Computed values

WB4 in P63/mmc was studied in sX-LDA, where its electronic DOS in a window of about ±0.2 eV centered on the Fermi energy equals 0.106 states/eV per atom.